Computed values

Within G0W0 with spin-orbit coupling, Sn8Si4TeSe5S10 (space group P1) is found to have a calculated bandgap energy of 2.3 eV.
Within r2SCAN meta-GGA, HfNiSn half-Heusler (elements: metals) (remark: another defect is cheaper) is found to have a minimum anti-site pair energy of 4.81 eV.
RbVBP2O8(OH) (space group P2_1/c) was studied in r2SCAN+U, where its B/G ratio equals 1.50, its speed of sound (longitudinal) equals 5.23 km/s, its shear wave velocity equals 3.11 km/s, its Debye-averaged speed of sound equals 3.44 km/s, its Debye temperature (Θ_D) equals 442 K and its κ_min equals 1.2 W m⁻¹ K⁻¹.
Within HSE06 hybrid DFT, the (100) surface of GaAl4P2As3 (space group Imm2) (7.9 Å film) is found to have a surface energy of 0.8 J/m².